Within r2SCAN, La2Rh5Ge4 (space group Fmmm) is found to have an energy of formation of -0.86 eV per atom.